First-principles data

Calculations on O3-RhNaO2 (-1.5% biaxial strain in the (0001) plane) with PET-OMat-S (machine-learned potential) yield an E_strain of 4.534 meV/atom and an average in-plane normal stress (+ tensile, − compressive) of -4.456 GPa.

With DFT-PBE, we obtain for boron incorporated on the carbon sublattice (next to 6 Nb) in Nb2Ta3C5 in R-3m (6.67% B) a density of states within about 0.4 eV of the Fermi energy of 0.328 states/eV per atom.

With r²SCAN+rVV10, we obtain for Sn2RbCl5 in I4/mcm a ρ of 3.70 g cm⁻³, an E_hull (compound itself excluded from the hull) of -16 meV/atom and a cohesion energy of 3.32 eV/atom.

Calculations on BaLaCuO5B in P4bm with DFT-r2SCAN yield a maximum magnetic moment on an individual atom of 0.51 μ_B and a saturation magnetic polarisation J_s of 0.00 T.

With r²SCAN+rVV10, we obtain for alpha-MnTe in P63/mmc a highest hole effective mass in any crystal direction of 0.64 m0, a VB1–VB2 splitting at the VBM of 0.00 eV, a minimum CB to CB+1 separation ΔE_min around the CBM of 0.83 eV and a minimum splitting between the top two valence bands near the VBM of 0.00 eV. Experiment gives it a hole mass of 0.35 m_e (hexagonal, single crystal, 2.5e+17 carriers per cm³, 100 K, p-type, from thermopower and resistivity).

Calculations on L12 ScPt3 in Pm-3m (+1.5% uniaxial strain along [001]) with PET-MAD-S 1.6 (machine-learned potential) yield a lowest ω_opt(Γ) (< 0 if imaginary) of 112.3 cm-1.

With DFT-PBEsol, we obtain for NaMgSb in P4/nmm a bulk modulus of 29 GPa.

With PBE+D3, we obtain for AlInN2 in P3m1 an effective mass of electrons of 0.14 m0.

With DFT-PBEsol, we obtain for TaBiCa2O6 in P4/mmm a heat of formation of -2.23 eV/atom.

With DFT (LDA), we obtain for SnSiO4 in Cmmm a lowest ω_opt(Γ) (< 0 if imaginary) of 98.36 cm-1.

Calculations on PdCr3O8 in C2/m with DFT-r2SCAN yield a ρ of 4.42 g cm⁻³, a cohesion energy of 4.80 eV/atom and a DOS(E_F) of 0.22 per eV per atom.

With r²SCAN+rVV10, we obtain for Ni2TaGa in Fm-3m a ρ of 11.88 g cm⁻³, a cohesion energy of 5.68 eV/atom and a DOS(E_F) of 0.47 per eV per atom.

With rev-vdW-DF2, we obtain for K2PdF4 in C2/m a ρ of 3.56 g cm⁻³ and an E_hull (compound itself excluded from the hull) of -22 meV/atom.

With DFT-PBEsol, we obtain for B1 thallium chloride (remark: without LO-TO splitting) an ω_max(Γ) of 78 cm-1. Experimentally, TlCl (CsCl type, Pm-3m) has a zone-centre TO phonon of 7.5 meV, or 60.5 cm⁻¹ (4 K).

Calculations on InI in Cmcm with DFT-PBEsol (remark: without LO-TO splitting) yield an ω_max(Γ) of 88 cm-1.

Calculations on niobium tin carbide MAX phase in P6_3/mmc with r²SCAN, from the optical spectrum yield an intraband plasma frequency of 5.50 eV.